According to r²SCAN, the Ac–Cs exchange defect in PuAcCs$_{2}$O$_{6}$ [Fm$\bar{3}$m] (charge: 0) has an energy to exchange two nearby atoms of 1.12 eV. According to r²SCAN, the Co–Mn exchange defect in CoMn$_{2}$Ge [Imm2] (charge: 0) has an energy to exchange two nearby atoms of 0.20 eV. At the r2SCAN+rVV10 level, Ag and Ga on each other's sites in AgGaTe2 [I-42d] (charge: 0) shows an energy to exchange two nearby atoms of 1.13 eV. At the r²SCAN level, the Ag–Ca exchange defect in AgCa [Cmcm] (charge: 0) shows an energy to exchange two nearby atoms of 1.75 eV. At the r²SCAN level, the In–Mg exchange defect in In$_{3}$MgSr [I$\bar{4}$m2] (charge: 0) shows an energy to exchange two nearby atoms of 0.19 eV. At the r²SCAN level, Ag and V on each other's sites in Ag3VO4 [C2/c] (charge: 0) shows an energy to exchange two nearby atoms of 3.08 eV. At the r²SCAN level, Bi and La on each other's sites in LaBiO4 [C2/c] (charge: 0) shows an energy to exchange two nearby atoms of 1.90 eV. According to r²SCAN, the In–Rh exchange defect in In$_{2}$Rh$_{3}$S$_{2}$ [R$\bar{3}$m] (charge: 0) has an energy to exchange two nearby atoms of 3.29 eV. According to r²SCAN, the Mn–Sn exchange defect in Sn$_{2}$Mn [I4/mcm] (charge: 0) has an energy to exchange two nearby atoms of 1.66 eV. At the r²SCAN level, Be and Sn on each other's sites in BeSnAsP [I212121] (charge: 0) shows an energy to exchange two nearby atoms of 0.99 eV. According to r2SCAN+rVV10, the Bi–Ge exchange defect in Bi$_{2}$Ge$_{3}$Te$_{6}$ [R3m] (charge: 0) has an energy to exchange two nearby atoms of -0.39 eV. At the r²SCAN level, the Sc–Ti exchange defect in Cu$_{6}$TiSc$_{5}$ [Immm] (charge: 0) shows an energy to exchange two nearby atoms of -0.05 eV. According to r²SCAN, the O–Ti exchange defect in Ti$_{3}$O [P$\bar{3}$1c] (charge: 0) (remark: ends as another defect, in which an exchanged atom lies far from the site that it was given) has an energy to exchange two nearby atoms of 5.82 eV. At the r2SCAN+rVV10 level, the Bi–Ir exchange defect in Bi$_{2}$Ir [P2$_{1}$/c] (charge: 0) shows an energy to exchange two nearby atoms of 3.51 eV. According to r²SCAN, the Pt–U exchange defect in Ni3Sn-type Pt$_{3}$U (charge: 0) has an energy to exchange two nearby atoms of 3.64 eV. At the r²SCAN level, the Ag–Sn exchange defect in SnAg$_{3}$P$_{7}$ [P2$_{1}$/m] (charge: 0) shows an energy to exchange two nearby atoms of 0.48 eV.